Simulation summary

Al3Sc9SO2 (space group P-3m1, trigonal) by r2SCAN meta-GGA → formation enthalpy -1.4 eV/atom
Zn4Au3 (space group Immm, orthorhombic) by r2SCAN meta-GGA → formation enthalpy -0.2 eV/atom